First-principles data

1. CuAu2In4 in No. 166: TM volume of the unit cell (hexagonal axes, Z = 3) 447.1 Å³, volume per atom 21.29 Å³
2. Ca4AsNbS8 in No. 12: PET-MAD-S 1.6 (machine-learned potential) conventional cell volume (Z = 2) 655.3 Å³, volume per atom 23.40 Å³
3. B2 YAu: rVV10 volume of the conventional unit cell 47.68 Å³, number of atoms in the cell 2
4. L10 CoPt in No. 123: PBEsol unit cell volume (2 atoms) 25.84 Å³, volume per atom 12.92 Å³
5. NiCoMnMo4B7N7SeS7Br3Cl3 in No. 143: r²SCAN+rVV10 unit cell volume 1147 Å³, number of formula units Z 2
6. C14H10N2O5 in No. 4: r²SCAN+rVV10 unit cell volume (62 atoms) 585.9 Å³
7. bixbyite-type Ti2O3: r²SCAN+U conventional cell volume 884.8 Å³, number of atoms in the cell 80
8. SnGeTe2 in P4/mmm: PET-OMat-S (machine-learned potential) unit cell volume (4 atoms) 120.2 Å³